First-principles data

r²SCAN gives orthorhombic Co₂CuSnGe in Pmma a Fermi-level DOS including spin-orbit effects of 0.44 per eV per atom.
r²SCAN predicts that LaIrAl in Pnma has a Fermi-level DOS including spin-orbit effects of 0.61 per eV per atom and a cohesive energy with SOC of 5.49 eV per atom.
r²SCAN predicts that Pd5PtSn2 in Pbam has a Fermi-level DOS including spin-orbit effects of 0.24 per eV per atom.
r²SCAN predicts that tetragonal PtAuIn₄ in P4/mmm has a Fermi-level DOS including spin-orbit effects of 0.34 per eV per atom.
r²SCAN predicts that orthorhombic Ba₂PtIrN₂ in Pmmm has a Fermi-level DOS including spin-orbit effects of 0.29 per eV per atom.
r²SCAN gives tetragonal Ta₄Mo₃ in I4/mmm a Fermi-level DOS including spin-orbit effects of 0.86 per eV per atom.
r²SCAN gives rhombohedral LaIrAl₂ in R3̄m a Fermi-level DOS including spin-orbit effects of 0.66 per eV per atom and a cohesive energy with SOC of 5.15 eV per atom.
r²SCAN predicts that TiNb2Sn in Ama2 has a Fermi-level DOS including spin-orbit effects of 1.27 per eV per atom.
r²SCAN+U predicts that orthorhombic Ni₂CoNpO₈ in Cmmm has a Fermi-level DOS including spin-orbit effects of 0.25 per eV per atom.
r²SCAN+rVV10 gives tetragonal SrCuBiAs in P4/nmm a Fermi-level DOS including spin-orbit effects of 0.49 per eV per atom.
r²SCAN gives orthorhombic Ba₄Ag₃Au in Pmm2 a Fermi-level DOS including spin-orbit effects of 0.76 per eV per atom.
r²SCAN predicts that orthorhombic TaWMo in Fmm2 has a Fermi-level DOS including spin-orbit effects of 0.44 per eV per atom.
r²SCAN predicts that YHfPt2 in P21/m has a Fermi-level DOS including spin-orbit effects of 0.42 per eV per atom and a cohesive energy with SOC of 6.30 eV per atom.
r²SCAN gives Y2CoPt in Amm2 a Fermi-level DOS including spin-orbit effects of 0.71 per eV per atom and a cohesive energy with SOC of 5.15 eV per atom.
r²SCAN+rVV10 gives orthorhombic La₄BiSe₂S in Imma a Fermi-level DOS including spin-orbit effects of 0.52 per eV per atom.
r²SCAN predicts that HfZrNi4Al2 in P-6m2 has a Fermi-level DOS including spin-orbit effects of 0.68 per eV per atom and a cohesive energy with SOC of 5.28 eV per atom.